triclinic NaBaP3O9·3H2O (P-1, no. 2) was studied in r2SCAN meta-GGA, where its bulk modulus B_0 equals 30 GPa. Within r2SCAN meta-GGA, rhombohedral Ca2Zn16Al (R3m, no. 160) is found to have a bulk modulus B_0 of 80 GPa. Within r2SCAN meta-GGA, NbZn3Ga3 (R-3m) is found to have a bulk modulus B_0 of 106 GPa. Within r2SCAN meta-GGA, hexagonal Nd3UO6Cl3 (P6_3/m, no. 176) is found to have a bulk modulus B_0 of 91 GPa. Within r2SCAN+rVV10, orthorhombic Ni2Se (Cmcm, no. 63) is found to have a bulk modulus B_0 of 51 GPa. tetragonal Y2NiAuC (P4/mmm, no. 123) was studied in r2SCAN meta-GGA, where its bulk modulus B_0 equals 118 GPa. orthorhombic NbSn2 (Fddd, no. 70) (keeping the WSn2 lattice) was studied in SevenNet-0 (machine-learned potential), where its bulk modulus B_0 equals 96 GPa. tetragonal K2CdTiO4 (I-4, no. 82) was studied in GGA-PBEsol, where its bulk modulus B_0 equals 44 GPa. Ti2Mn3Al (P63/mmc) was studied in GGA-PBEsol, where its bulk modulus B_0 equals 200 GPa. CaGaN (P4/nmm) was studied in r2SCAN meta-GGA, where its bulk modulus B_0 equals 84 GPa. Within r2SCAN meta-GGA, SrNiPdIn5 (Imm2) is found to have a bulk modulus B_0 of 66 GPa. Sc3CuGa5 (P-62m) was studied in r2SCAN meta-GGA, where its bulk modulus B_0 equals 96 GPa. tetragonal Zr2VAuN (P4/mmm, no. 123) was studied in GGA-PBEsol, where its bulk modulus B_0 equals 191 GPa. Within r2SCAN meta-GGA, hexagonal LaHf3N4 (P6_3/mmc, no. 194) is found to have a bulk modulus B_0 of 215 GPa. Within r2SCAN+rVV10, cubic Ba2AuSb (Fm-3m, no. 225) is found to have a bulk modulus B_0 of 37 GPa. monoclinic C10H10ClNO (P2_1, no. 4) was studied in r2SCAN+rVV10, where its bulk modulus B_0 equals 14 GPa. Within r2SCAN+rVV10, orthorhombic K2As2P (Fmmm, no. 69) is found to have a bulk modulus B_0 of 19 GPa. orthorhombic FeIr5 (Amm2, no. 38) was studied in r2SCAN meta-GGA, where its bulk modulus B_0 equals 330 GPa. MgHgO2 (R-3m) was studied in DFT-LDA, where its bulk modulus B_0 equals 116 GPa. tetragonal Mg2Zr2NiPtZn2 (P-4m2, no. 115) was studied in r2SCAN meta-GGA, where its bulk modulus B_0 equals 118 GPa. Within r2SCAN meta-GGA, Hf10Ta2Be4HgSi8Te4 (C2/m) is found to have a bulk modulus B_0 of 42 GPa. Within SevenNet-0 (machine-learned potential), FeCoB2 (Amm2) is found to have a bulk modulus B_0 of 275 GPa. Dy4Sb3 (I-43d) was studied in r2SCAN+rVV10, where its bulk modulus B_0 equals 76 GPa. AgGeBO4 (I-4) was studied in r2SCAN meta-GGA, where its bulk modulus B_0 equals 126 GPa.